{"compound": "tetragonal Ba3In2O5Se", "space_group": "P4/mmm", "method": "r2SCAN with spin–orbit coupling", "remark": "The undoped crystal's own electrons and holes change the coefficient by 10 μV/K or more up to 10¹⁹ per cm³ at 900 K, and the second set's often at heavier doping and lower temperature too. Those values hang on the gap, and on giving electrons and holes the same relaxation time. r2SCAN usually makes a gap too narrow. HSE06 gives these bands a gap of 1.31 eV", "intrinsic conductivity per unit relaxation time (σ/τ) at T = 600 K [×10¹⁸ per Ω m s]": 0.0022, "intrinsic conductivity per unit relaxation time (σ/τ) at T = 900 K [×10¹⁸ per Ω m s]": 0.051}
{"compound": "tetragonal La2Pd2O5 (lanthanum palladium oxide)", "space_group": "P4_2/m", "method": "r2SCAN with spin–orbit coupling", "remark": "The undoped crystal's own electrons and holes change the coefficient by 10 μV/K or more up to 10¹⁸ per cm³ at 900 K, and the second set's often at heavier doping and lower temperature too. Those values hang on the gap, and on giving electrons and holes the same relaxation time. r2SCAN usually makes a gap too narrow. HSE06 gives these bands a gap of 2.84 eV; The holes are so heavy that they may hop rather than move in bands, which the calculation assumes", "intrinsic conductivity per unit relaxation time (σ/τ) at T = 900 K [×10¹⁸ per Ω m s]": 0.0012}
{"compound": "monoclinic SrCuScSe3 (strontium copper scandium selenide)", "space_group": "P2_1/m", "method": "r2SCAN with spin–orbit coupling", "remark": "The undoped crystal's own electrons and holes change the coefficient by 10 μV/K or more up to 10¹⁸ per cm³ at 600 K and up to 10¹⁹ at 900 K, and the second set's often at heavier doping and lower temperature too. Those values, of which some even have their sign reversed, hang on the gap, and on giving electrons and holes the same relaxation time. r2SCAN usually makes a gap too narrow. HSE06 gives these bands a gap of 1.27 eV", "intrinsic conductivity per unit relaxation time (σ/τ) at T = 300 K [×10¹⁸ per Ω m s]": 1.9e-05, "intrinsic conductivity per unit relaxation time (σ/τ) at T = 600 K [×10¹⁸ per Ω m s]": 0.021, "intrinsic conductivity per unit relaxation time (σ/τ) at T = 900 K [×10¹⁸ per Ω m s]": 0.24}
{"compound": "orthorhombic BaSrMgSb2 (barium strontium magnesium antimonide)", "space_group": "Cmc2_1", "method": "r2SCAN with spin–orbit coupling", "remark": "The undoped crystal's own electrons and holes change the coefficient by 10 μV/K or more up to 10¹⁸ per cm³ at 900 K, and the second set's often at heavier doping and lower temperature too. Those values hang on the gap, and on giving electrons and holes the same relaxation time. r2SCAN usually makes a gap too narrow. HSE06 gives these bands a gap of 0.86 eV", "intrinsic conductivity per unit relaxation time (σ/τ) at T = 600 K [×10¹⁸ per Ω m s]": 0.0028, "intrinsic conductivity per unit relaxation time (σ/τ) at T = 900 K [×10¹⁸ per Ω m s]": 0.055}
{"compound": "orthorhombic Na2YbCdSb2 (sodium ytterbium cadmium antimonide)", "space_group": "Pmc2_1", "method": "r2SCAN with spin–orbit coupling", "remark": "The undoped crystal's own electrons and holes change the coefficient by 10 μV/K or more up to 10²¹ per cm³ at 300 K, up to 10²¹ at 600 K and up to 10²¹ at 900 K, and the second set's often at heavier doping and lower temperature too. Those values, of which some even have their sign reversed, hang on the overlap, and on giving electrons and holes the same relaxation time. r2SCAN can close a real gap. HSE06 gives these bands a gap of 0.68 eV; The holes are so heavy that they may hop rather than move in bands, which the calculation assumes", "intrinsic conductivity per unit relaxation time (σ/τ) at T = 300 K [×10¹⁸ per Ω m s]": 7.4, "intrinsic conductivity per unit relaxation time (σ/τ) at T = 600 K [×10¹⁸ per Ω m s]": 24, "intrinsic conductivity per unit relaxation time (σ/τ) at T = 900 K [×10¹⁸ per Ω m s]": 42}
{"compound": "rhombohedral TlBiS2 (thallium bismuth sulfide)", "space_group": "R-3m", "method": "r2SCAN with spin–orbit coupling", "remark": "The undoped crystal's own electrons and holes change the coefficient by 10 μV/K or more up to 10¹⁸ per cm³ at 300 K, up to 10¹⁹ at 600 K and up to 10¹⁹ at 900 K, and the second set's often at heavier doping and lower temperature too. Those values, of which some even have their sign reversed, hang on the gap, and on giving electrons and holes the same relaxation time. r2SCAN usually makes a gap too narrow. HSE06 gives these bands a gap of 0.27 eV", "relaxation-time-normalized electrical conductivity of the undoped crystal parallel to the a axis at 300 K [×10¹⁸ per Ω m s]": 0.046, "relaxation-time-normalized electrical conductivity of the undoped crystal parallel to the a axis at 600 K [×10¹⁸ per Ω m s]": 0.41, "relaxation-time-normalized electrical conductivity of the undoped crystal parallel to the a axis at 900 K [×10¹⁸ per Ω m s]": 1.4, "intrinsic σ/τ along c at 300 K [×10¹⁸ per Ω m s]": 0.038, "intrinsic σ/τ along c at 600 K [×10¹⁸ per Ω m s]": 0.30, "intrinsic σ/τ along c at 900 K [×10¹⁸ per Ω m s]": 1.0}
{"compound": "tetragonal Cu2HgO4 (copper mercury oxide)", "space_group": "I4_1/a", "method": "r2SCAN with spin–orbit coupling", "remark": "The undoped crystal's own electrons and holes change the coefficient by 10 μV/K or more up to 10²⁰ per cm³ at 600 K and up to 10²¹ at 900 K, and the second set's often at heavier doping and lower temperature too. Those values, of which some even have their sign reversed, hang on the gap, and on giving electrons and holes the same relaxation time. r2SCAN usually makes a gap too narrow. HSE06 gives these bands a gap of 1.58 eV", "intrinsic conductivity per unit relaxation time (σ/τ) at T = 300 K [×10¹⁸ per Ω m s]": 0.00068, "intrinsic conductivity per unit relaxation time (σ/τ) at T = 600 K [×10¹⁸ per Ω m s]": 0.14, "intrinsic conductivity per unit relaxation time (σ/τ) at T = 900 K [×10¹⁸ per Ω m s]": 1.0}
{"compound": "orthorhombic Sc2Se3 (scandium selenide)", "space_group": "Fddd", "method": "r2SCAN with spin–orbit coupling", "remark": "The undoped crystal's own electrons and holes change the coefficient by 10 μV/K or more up to 10¹⁸ per cm³ at 900 K, and the second set's often at heavier doping and lower temperature too. Those values hang on the gap, and on giving electrons and holes the same relaxation time. r2SCAN usually makes a gap too narrow. HSE06 gives these bands a gap of 1.30 eV", "intrinsic conductivity per unit relaxation time (σ/τ) at T = 600 K [×10¹⁸ per Ω m s]": 0.0022, "intrinsic conductivity per unit relaxation time (σ/τ) at T = 900 K [×10¹⁸ per Ω m s]": 0.059}
{"compound": "monoclinic Ca2GaGeP", "space_group": "P2_1/m", "method": "HSE06 with spin–orbit coupling", "undoped electrical conductivity over relaxation time along the best-conducting direction at 300 K [×10¹⁸ per Ω m s]": 0.010, "undoped electrical conductivity over relaxation time along the best-conducting direction at 600 K [×10¹⁸ per Ω m s]": 0.74, "undoped electrical conductivity over relaxation time along the best-conducting direction at 900 K [×10¹⁸ per Ω m s]": 3.8, "electrical conductivity divided by relaxation time (undoped, second-best conducting axis, 300 K) [×10¹⁸ per Ω m s]": 0.0022, "electrical conductivity divided by relaxation time (undoped, second-best conducting axis, 600 K) [×10¹⁸ per Ω m s]": 0.14, "electrical conductivity divided by relaxation time (undoped, second-best conducting axis, 900 K) [×10¹⁸ per Ω m s]": 0.66}
{"compound": "chalcopyrite ZnGeP2", "method": "HSE06 with spin–orbit coupling", "relaxation-time-normalized electrical conductivity of the undoped crystal parallel to the a axis at 900 K [×10¹⁸ per Ω m s]": 8.5e-05, "intrinsic σ/τ along c at 900 K [×10¹⁸ per Ω m s]": 0.00010}
{"compound": "cubic TbP (terbium phosphide)", "space_group": "Fm-3m", "method": "HSE06 hybrid DFT", "intrinsic conductivity per unit relaxation time (σ/τ) at T = 300 K [×10¹⁸ per Ω m s]": 67, "intrinsic conductivity per unit relaxation time (σ/τ) at T = 600 K [×10¹⁸ per Ω m s]": 68, "intrinsic conductivity per unit relaxation time (σ/τ) at T = 900 K [×10¹⁸ per Ω m s]": 71}
{"compound": "rhombohedral CdZnTe2 (cadmium zinc telluride)", "space_group": "R3m", "method": "r2SCAN with spin–orbit coupling", "intrinsic conductivity per unit relaxation time (σ/τ) at T = 600 K [×10¹⁸ per Ω m s]": 0.00014, "intrinsic conductivity per unit relaxation time (σ/τ) at T = 900 K [×10¹⁸ per Ω m s]": 0.0072}